1. Hf3TiP4 in P-3m1: HSE06 D(E) averaged from about 0.4 eV below to about 0.4 eV above E_F 0.236 states/eV per atom
2. BKS3 in P21/c, monoclinic: r2SCAN electron density-of-states effective mass 4.5 m₀, effective density of states at the conduction band edge at 300 K 2.4e+20 cm^-3, energy offset of the second conduction band from the first 0.00 eV, m_h* 1.8 m₀, hole DOS effective mass 2.5 m₀, effective density of states in the valence band at 300 K 1e+20 cm^-3